First-principles data

When Ba3Rh3In (Cmcm) is calculated with DFT-r2SCAN, the E above hull is 7 meV per atom, the E_coh is 3.90 eV per atom, the electronic DOS g(EF) is 0.52 per eV per atom, the γ_bare is 8.54 mJ/(mol K²) and the crystal density is 7.22 g cm⁻³.

We ran DFT-r2SCAN on Mg2Rh3Sb (P-3m1) and found that its E above hull is 0.0 meV per atom, its E_coh is 4.35 eV per atom, its electronic DOS g(EF) is 0.35 per eV per atom, its γ_bare is 4.92 mJ/(mol K²), its crystal density is 8.70 g cm⁻³ and its formation energy E_f calculated with spin–orbit coupling (SOC) is -0.631 eV per atom.

When Ba3InBi (C2/m) is calculated with r2SCAN+rVV10, the E above hull is 123 meV per atom, the E_coh is 3.11 eV per atom, the electronic DOS g(EF) is 0.84 per eV per atom, the γ_bare is 9.85 mJ/(mol K²), the crystal density is 5.82 g cm⁻³ and the formation energy E_f calculated with spin–orbit coupling (SOC) is -0.739 eV per atom.

We ran r2SCAN+rVV10 on La4RuSeS2 (P2/m) and found that its E above hull is 67 meV per atom, its E_coh is 5.85 eV per atom, its electronic DOS g(EF) is 0.69 per eV per atom, its γ_bare is 12.96 mJ/(mol K²) and its crystal density is 6.20 g cm⁻³.